When Au6SnSb in Fm-3m, no. 225 is calculated with r2SCAN, the electronic DOS in a window of about ±0.2 eV centered on the Fermi energy is 0.324 states/eV per atom.
We ran SCAN on HfNiBi in F-43m, no. 216 (-3% biaxial strain parallel to (110)) and found that its electronic DOS in a window of about ±0.2 eV centered on the Fermi energy is 0.537 states/eV per atom and its mean magnitude of the group velocity on the Fermi surface is 5.024 10⁵ m/s.
We ran HISS+SOC on LaNi2PC in Cmcm, no. 63 and found that its electronic DOS in a window of about ±0.2 eV centered on the Fermi energy is 0.410 states/eV per atom.
When YCoSi2 in Cmcm (on the lattice of LaCoSi2) is calculated with PBEsol, the electronic DOS in a window of about ±0.2 eV centered on the Fermi energy is 0.520 states/eV per atom.
When a (110)-oriented Mn2Zn5 surface in C2/c, no. 15 (thickness t = 8.6 Å) is calculated with r2SCAN (remark: not the ground state), the electronic DOS in a window of about ±0.2 eV centered on the Fermi energy is 0.479 states/eV per atom and the largest local spin magnetic moment μ_spin is 4.111 μB.
When Ta3Nb4 in I4/mmm (-2.4% biaxial strain in the (001) plane) is calculated with HSE06, the electronic DOS in a window of about ±0.2 eV centered on the Fermi energy is 1.128 states/eV per atom, the elastic strain energy is 15.48 meV atom⁻¹ and the average in-plane stress (tensile positive) is -6.243 GPa.
When TiIrGe in P-6m2, no. 187 is calculated with OFR2, the electronic DOS in a window of about ±0.2 eV centered on the Fermi energy is 0.671 states/eV per atom and the mean magnitude of the group velocity on the Fermi surface is 4.211 10⁵ m/s.
When NiPt2Ge2 in P4/mbm, no. 127 (at 5 GPa) is calculated with LDA, the electronic DOS in a window of about ±0.2 eV centered on the Fermi energy is 0.257 states/eV per atom.
When Sn3Pb2Si3 in Amm2, no. 38 (at 3 GPa) is calculated with mBEEF, the electronic DOS in a window of about ±0.2 eV centered on the Fermi energy is 0.079 states/eV per atom.
When Pt in Fm-3m (+1.5% biaxial strain in the (111) plane) is calculated with HSE06, the electronic DOS in a window of about ±0.2 eV centered on the Fermi energy is 1.292 states/eV per atom and the mean magnitude of the group velocity on the Fermi surface is 5.375 10⁵ m/s.
We ran PBEsol on a (100)-oriented Au5Zn2 surface in C2/c, no. 15 (thickness t = 12.7 Å) and found that its electronic DOS in a window of about ±0.2 eV centered on the Fermi energy is 0.338 states/eV per atom.
We ran SCAN+rVV10 on CaMg2Ir in Cmcm (+0.5% biaxial strain in the (001) plane) and found that its electronic DOS in a window of about ±0.2 eV centered on the Fermi energy is 0.392 states/eV per atom.
We ran PBEsol+SOC on Ca2CoPt3 in R-3m, no. 166 (remark: not the ground state) and found that its electronic DOS in a window of about ±0.2 eV centered on the Fermi energy is 0.920 states/eV per atom, its largest local spin magnetic moment μ_spin is 1.513 μB and its maximum absolute m_orb over all atomic sites is 0.214 μB.
When CsCl-type RuSi in Pm-3m (-3.6% uniaxial strain along [111], other dimensions held) is calculated with HSE06, the electronic DOS in a window of about ±0.2 eV centered on the Fermi energy is 0.118 states/eV per atom, the elastic strain energy is 23.28 meV atom⁻¹ and the axial stress under uniaxial loading (tensile positive) is -17.53 GPa.
When Mn5Co in P-62m (+3% shear strain between [0001] and [11-20]) is calculated with PBEsol, the electronic DOS in a window of about ±0.2 eV centered on the Fermi energy is 1.247 states/eV per atom, the elastic strain energy is 4.560 meV atom⁻¹ and the shear stress component is 4.660 GPa.
We ran LAK on TaAg8 in I4/mmm, no. 139 and found that its electronic DOS in a window of about ±0.2 eV centered on the Fermi energy is 0.384 states/eV per atom.
When W2ReS3Se3 in Cm, no. 8 is calculated with PBEsol, the electronic DOS in a window of about ±0.2 eV centered on the Fermi energy is 0.491 states/eV per atom.
We ran rev-vdW-DF2 on a (0001)-oriented Au2Sn3 surface in P63/mmc, no. 194 (thickness t = 13.1 Å) (remark: doubtful) and found that its electronic DOS in a window of about ±0.2 eV centered on the Fermi energy is 0.577 states/eV per atom.
We ran BLYP on RhCu2Al in P4/mmm and found that its electronic DOS in a window of about ±0.2 eV centered on the Fermi energy is 0.269 states/eV per atom and its mean magnitude of the group velocity on the Fermi surface is 6.631 10⁵ m/s.
When Cs2AgSnBr5Cl in I4mm is calculated with HSE03, the electronic DOS in a window of about ±0.2 eV centered on the Fermi energy is 0.139 states/eV per atom.
When InGe2Te3 in Immm, no. 71 (+3% (001) biaxial strain, out-of-plane dimension fixed) is calculated with rMS-RPBEl, the electronic DOS in a window of about ±0.2 eV centered on the Fermi energy is 0.376 states/eV per atom.
We ran PBEsol on CaFeIrGe2 in I-4m2, no. 119 (+1.5% (100) biaxial strain, out-of-plane dimension fixed) and found that its electronic DOS in a window of about ±0.2 eV centered on the Fermi energy is 0.724 states/eV per atom, its spin polarisation of the electronic states near the Fermi level is -54.53 %, its largest local spin magnetic moment μ_spin is 0.964 μB, its elastic strain energy is 6.140 meV atom⁻¹ and its average in-plane stress (tensile positive) is 3.721 GPa.
We ran TM on W2C in P-31m, no. 162 and found that its electronic DOS in a window of about ±0.2 eV centered on the Fermi energy is 0.554 states/eV per atom.
When Pd3Au2In2Sn in R3m, no. 160 is calculated with optB88-vdW, the electronic DOS in a window of about ±0.2 eV centered on the Fermi energy is 0.357 states/eV per atom.
We ran TM on Mg2ScPd3 in P4/mmm, no. 123 (+3% [110] uniaxial strain, lateral dimensions fixed) and found that its electronic DOS in a window of about ±0.2 eV centered on the Fermi energy is 0.485 states/eV per atom.
We ran TASK on a (110)-oriented Pt3CuAl2 surface in P4/mmm, no. 123 (thickness t = 8.0 Å) and found that its electronic DOS in a window of about ±0.2 eV centered on the Fermi energy is 0.349 states/eV per atom.
We ran r2SCAN on TaSc2Ru3 in P4/mmm (on the lattice of TaTi2Ru3) and found that its electronic DOS in a window of about ±0.2 eV centered on the Fermi energy is 0.266 states/eV per atom.
When SnSe3 in P4/mmm, no. 123 is calculated with LDA (remark: doubtful), the electronic DOS in a window of about ±0.2 eV centered on the Fermi energy is 0.518 states/eV per atom and the mean magnitude of the group velocity on the Fermi surface is 9.360 10⁵ m/s.
We ran r2SCAN+rVV10 on MoNi3Si5 in P3m1 and found that its electronic DOS in a window of about ±0.2 eV centered on the Fermi energy is 0.345 states/eV per atom.
When ZrO in P-62m, no. 189 (in the TiO lattice) is calculated with r2SCAN, the electronic DOS in a window of about ±0.2 eV centered on the Fermi energy is 0.041 states/eV per atom, the Drude plasma energy ħω_p averaged over directions is 2.142 eV, the in-plane Drude plasma frequency is 2.152 eV, the free-carrier plasma energy in the c direction is 2.121 eV, the product of resistivity and electron mean free path, averaged over directions is 72.83 10⁻¹⁶ Ω m² and the product of resistivity and electron mean free path in the ab plane is 71.79 10⁻¹⁶ Ω m².
When a (100)-oriented Ca2Pd3 surface in P4/mbm, no. 127 (thickness t = 14.0 Å) is calculated with PBEsol, the electronic DOS in a window of about ±0.2 eV centered on the Fermi energy is 0.364 states/eV per atom.
When the (010) surface of Rh5Al in Cmmm (11.4 Å film) is calculated with LDA, the electronic DOS in a window of about ±0.2 eV centered on the Fermi energy is 1.203 states/eV per atom.